Within r2SCAN+U, a neutral O vacancy in KCoP3O9 in P-6c2 (site 12l at 0.07 0.41 0.12, O-rich) is found to have a change in net magnetic moment of 0.0 Bohr magnetons.
Within r2SCAN meta-GGA, a neutral Sr vacancy in strontium metavanadate (SrV2O6) in Pnma (Sr-rich) is found to have a change in net magnetic moment of 0.0 Bohr magnetons.
Within r2SCAN meta-GGA, a neutral Si vacancy in chalcopyrite magnesium silicon arsenide in I-42d (Si-rich) (remark: ends as As on Si's site beside a vacancy of As) is found to have a change in net magnetic moment of 0.0 Bohr magnetons.
A neutral Si vacancy in gittinsite (CaZrSi2O7) (Si-rich) was studied in r2SCAN meta-GGA, where its change in net magnetic moment equals 0.0 Bohr magnetons.
Within r2SCAN+U, a neutral Mg vacancy in Mg2VO3 in Immm (Mg-rich) is found to have a change in net magnetic moment of 2 Bohr magnetons.
A neutral Ca vacancy in Ca4Nb2O9 in P2_1/c (site 4e at 0.38 0.02 0.07, Ca-rich) was studied in r2SCAN meta-GGA, where its change in net magnetic moment equals 0.0 Bohr magnetons.
A neutral O vacancy in MnBO3 in C2/c (site 8f at 0.15 0.09 0.27, O-rich) was studied in r2SCAN+U, where its change in net magnetic moment equals 2 Bohr magnetons.